Calculated properties

Formula & Symmetry & Functional & Remark & Result & measured \\
\hline
F2 I1 K1 O2 & No. 29 & r²SCAN & - & modulus of rigidity 8.3 GPa; modulus of elasticity 22.4 GPa; negative ratio of transverse to axial strain 0.34; mass per unit volume 3.74 g/cm3; bulk modulus under hydrostatic loading 22.6 GPa; universal elastic anisotropy index 1.6 & - \\
Al1 As1 Ga1 N1 & No. 17 & PET-OMAD-S (machine-learned potential) & - & lowest zone-centre optic mode frequency (negative when imaginary) 102.8 cm-1 & - \\
Cr3 S8 Ta1 & No. 166 & r²SCAN & has imaginary modes & lowest phonon frequency ω$_{min}$ (imaginary shown as negative) -21 cm-1; frequency of the highest phonon mode 385 cm-1 & - \\
C$_{6}$H$_{10}$CoO$_{6}$ & No. 15 & r2SCAN+U+rVV10 & - & m$_{e}$* at 18° from the (100) plane normal 7.1 m_0; m$_{e}$* at 18° from c 28 m_0; electron effective mass along b 30 m_0 & - \\
Au1 Ge2 & No. 58 & r²SCAN & - & interband contribution to ε$_{2}$ at 0.5 eV 32; interband contribution to ε$_{2}$ at 0.75 eV 22; interband contribution to ε$_{2}$ at 1 eV 21; interband contribution to ε$_{2}$ at 1.25 eV 21; interband contribution to ε$_{2}$ at 1.5 eV 25; interband contribution to ε$_{2}$ at 2 eV 29 & - \\
Ir3Zn on amorphous HfSiO4 & - & r2SCAN with HSE06 band edges & a learned potential made the glass; doubtful & p-type barrier height 4.063 eV & - \\
Hg1 Se1 Sn1 & No. 156 & GGA-PBEsol & - & volume 26.1 Å³ per atom & - \\
MnGa2SeS3 & P1 & r2SCAN and HSE06 & signs depend on the cell's orientation & e$_{11}$ component of the piezoelectric stress tensor -0.02 C/m²; e$_{12}$ component of the piezoelectric stress tensor 0.00 C/m²; e$_{13}$ component of the piezoelectric stress tensor -0.01 C/m²; e$_{14}$ component of the piezoelectric stress tensor 0.08 C/m²; e$_{15}$ component of the piezoelectric stress tensor 0.01 C/m²; e$_{16}$ component of the piezoelectric stress tensor 0.00 C/m² & - \\
Se1 Sn2 Te3 Zn2 & No. 156 & PBE0 & - & calculated energy gap 1.59 eV & - \\
Ba2AgN & R3m & HSE & - & calculated minimum direct band gap 1.03 eV; calculated band gap in the presence of spin-orbit coupling 0.75 eV & - \\
cubic CaSiO3 perovskite & Pm-3m & r²SCAN & - & ΔE$_{hull}$ 195 meV/atom; cohesion energy 6.14 eV atom⁻¹; mass per unit volume 4.24 g/cm3 & density = 4.258 g/cm³ (cubic perovskite, high-pressure phase, zero-pressure value from Birch-Murnaghan fit, diamond-anvil X-ray diffraction) \\
delta-GeS$_{2}$ & No. 142 & r2SCAN+rVV10 shifted to the HSE06 gap & - & n$_{o}$(589 nm) 2.43; refractive index at 589 nm for light polarized along c 2.40 & GeS2 (amorphous): refractive index = 2.1635 (at 532 nm) \\
BiTa3O9 & P21/m & r²SCAN & - & minimum Ta–O interatomic distance 1.84 angstrom; minimum Bi–O interatomic distance 2.41 angstrom & - \\
Y2ScAlN & P4/mmm & r²SCAN & - & volume 20.2 Å³ per atom & - \\
Cu1 Nb2 S4 & No. 156 & r2SCAN+rVV10 & - & ρ × λ (worst axis) 796 ×10⁻¹⁶ Ω m²; spin polarization of the current -3 % & - \\
Cs(N2O3)(NO3) & P1 & HSE & - & calculated energy gap 3.22 eV & - \\